First-principles data

formula  space group  method  remark  result
InPd2Sr2  C2/c  LDA  -  unit-cell volume (Z = 4) 478.7 Å³
WCl4  C2/m  B3LYP  -  unit-cell volume 1066 Å³; number of formula units Z 4
LiAgTe  F-43m  CHGNet 0.3.0+D3(BJ) (machine-learned potential)  -  unit-cell volume (Z = 4) 270.3 Å³
Bi3Pu4Sb  Pm-3m  GGA-PBEsol  -  unit-cell volume 246.2 Å³; number of atoms in the cell 8
BaCoOSe  Cmcm  GGA-PBEsol  -  unit-cell volume 315.4 Å³; number of formula units Z 4
LaNi  C2/m  GGA-PBEsol  -  unit-cell volume (Z = 4) 198.7 Å³
ZrTiPdAg  P4mm  r²SCAN  -  unit-cell volume (4 atoms) 71.04 Å³
AgAuBr4Cu  I-4  GGA-PBEsol  -  unit-cell volume (14 atoms) 370.4 Å³; volume per atom 26.46 Å³
Lu2MgO6Si  I4/m  MS-PBEl  -  unit-cell volume (Z = 2) 202.2 Å³
In2AlP2As  P3m1  PBEsol+D3(BJ)  -  unit-cell volume (Z = 1) 143.0 Å³
AlCo  P4/mmm  EAM (force field)  -  unit-cell volume (2 atoms) 26.15 Å³
HCoO2  P21  rVV10  doubtful: it relaxed to a cell whose proportions differ from the given one's by over 8%  unit-cell volume (Z = 2) 66.00 Å³; volume per atom 8.250 Å³
Ba6MoW3O18  R3  MACE-MPA-0 (machine-learned potential)  -  unit-cell volume (hexagonal axes) 1314 Å³; number of atoms in the cell 84
Mn3Pd  Pm-3n  r²SCAN  -  unit-cell volume 118.0 Å³; number of formula units Z 2
Br6CdSn  R3  PBE+D3(BJ)  -  unit-cell volume (hexagonal axes, Z = 3) 750.9 Å³
W2Se3Te  P-6m2  rVV10  -  unit-cell volume 271.2 Å³; number of formula units Z 2
Hg3Sb2  Pn-3m  GGA-PBEsol  -  unit-cell volume (Z = 2) 308.4 Å³
F3Li2Mn  P4/mmm  HSE06  -  unit-cell volume (12 atoms) 140.9 Å³
FeLaO6Sr2  Fm-3m  HSEsol  not the ground state  unit-cell volume (Z = 4) 547.1 Å³; volume per atom 13.68 Å³
SrAg3GaSe4  P-42m  r²SCAN  -  unit-cell volume (18 atoms) 426.8 Å³
AgAlNaS4Tl  I-4  r²SCAN  -  unit-cell volume 388.9 Å³; number of formula units Z 2
Y5BSe4  I4/m  r2SCAN+rVV10  -  unit-cell volume (Z = 2) 459.8 Å³
Ir3In  I4/mmm  PET-OMAD-S (machine-learned potential)  -  unit-cell volume (8 atoms) 121.0 Å³
CCr2N2Ti  P3m1  r²SCAN  -  unit-cell volume (6 atoms) 51.76 Å³; volume per atom 8.627 Å³
F8MgNbO2V  Cm  r2SCAN+rVV10  -  unit-cell volume 379.3 Å³; number of atoms in the cell 26
Mn2Pd3Pt3  Pmmm  r²SCAN  -  unit-cell volume (8 atoms) 119.1 Å³; volume per atom 14.89 Å³
CdCl6Cs2Mg  P-3m1  r2SCAN+rVV10  -  unit-cell volume 284.0 Å³; number of formula units Z 1; volume per atom 28.40 Å³
Ge4Ir3Y2Zn  P-4m2  r²SCAN  -  unit-cell volume (10 atoms) 179.3 Å³; volume per atom 17.93 Å³
rhombohedral GeSe  -  rev-vdW-DF2  -  unit-cell volume (hexagonal axes) 138.6 Å³; number of atoms in the cell 6; volume per atom 23.10 Å³
AlN  F-43m  GGA-PBEsol  -  unit-cell volume 83.92 Å³; number of atoms in the cell 8
vacancy-ordered double perovskite Cl6K2Ti  -  r2SCAN+U+rVV10  -  unit-cell volume 911.5 Å³; number of atoms in the cell 36; volume per atom 25.32 Å³
AgBaHfKS4  P-42c  GGA-PBEsol  -  unit-cell volume (16 atoms) 424.7 Å³; volume per atom 26.54 Å³